crystal; symmetry; theory; S_undoped(900 K) with DOS scattering [uV/K]
InLaOP; R-3m; r2SCAN+SOC; 182